Calculated properties

Task: estimate the HSE06 hybrid DFT result for the YGaN₂ (112̄0) surface [P3m1] (film thickness 7.0 Å).
Answer: CBM depth below vacuum 1.8 eV

Q: What does r2SCAN meta-GGA give for Rh₃Pd₃Zn₃InGa₂ [Cmm2]?
A: The atomic volume is 14 Å3/atom.

Task: estimate the r2SCAN meta-GGA result for Ge₂B₂O₅ [P1] (remark: signs depend on the cell's orientation).
Answer: electrooptic constant r13 0.34 pm/V, electrooptic constant r53 -0.28 pm/V, electrooptic constant r12 0.22 pm/V, electrooptic constant r51 0.17 pm/V, electrooptic constant r42 -0.16 pm/V and electrooptic constant r43 -0.11 pm/V

Q: What does r2SCAN meta-GGA give for ordered Ga₀.₇₅Al₀.₂₅N [Pmm2]?
A: The calculated width of the largest electronic gap close to EF is 2.716 eV and the calculated energy of the lowest unoccupied state relative to the highest occupied state is 2.716 eV.
Experiment gives Ga0.75Al0.25N (alloy, amorphous) an optical gap of 4.1 eV (film, from transmission cutoff near 300 nm, UV-visible transmission).

Q: What does r2SCAN meta-GGA give for Ru₂In₂Ga [P4/mbm]?
A: The C_abs/V of a small sphere in water (400–700 nm) is 15 μm²/μm³ and the C_abs/V of a small sphere in water (700–1350 nm) is 7.3 μm²/μm³.

Q: What does r2SCAN meta-GGA give for RuO2 [I41/amd]?
A: The modulus of rigidity (G) is 66 GPa and the Young's modulus E is 178 GPa.

Task: estimate the GGA-PBEsol result for BaTaNbO₆ [Cm] (-0.75% uniaxial strain parallel to [001]) (remark: without LO-TO splitting).
Answer: ω_max(Γ) 836 cm-1

Task: estimate the r2SCAN+U result for Mg₂FeSbO₆ [P2₁/m].
Answer: bulk-to-shear modulus ratio 1.98, longitudinal elastic wave velocity (vl) 7.60 km s⁻¹, transverse speed of sound 4.18 km s⁻¹, average elastic wave velocity vm 4.65 km s⁻¹, Debye temperature θD 636 K and minimum lattice thermal conductivity 1.9 W/mK

Q: What does HSE06 hybrid DFT give for tetragonal barium tungstate (structure from r2SCAN relaxation)?
A: The calculated VBM–CBM gap is 6.3 eV.

Q: What does r2SCAN+rVV10 give for Y₂GeSb [Cmcm]?
A: The absorptive part of the interband relative permittivity at 0.5 eV is 24, the absorptive part of the interband relative permittivity at 0.75 eV is 21, the absorptive part of the interband relative permittivity at 1 eV is 19, the absorptive part of the interband relative permittivity at 1.25 eV is 17, the absorptive part of the interband relative permittivity at 1.5 eV is 13 and the absorptive part of the interband relative permittivity at 2 eV is 13.

Q: What does r2SCAN+U give for the Sr₃Fe₂O₅ (101) surface [Immm] (outermost layer half a plane of O, subsurface FeO, O and Sr, from the bulk band edges)?
A: The CBM depth below vacuum is 2.8 eV.

Task: estimate the GGA-PBEsol result for SrBaAsCl [R3m].
Answer: atomic volume 33 Å3/atom